Computed values

Within SevenNet-0 (machine-learned potential), In3GaN3Sb (Cm) is found to have a volume of the conventional unit cell (Z = 2) of 313.1 Å³.